Computed values

Mn3ZnS2Te2 in Pm; PBEsol; transverse elastic wave velocity in the polycrystal: 1.718 km s⁻¹; elastic Debye temperature θ_D: 201.6 K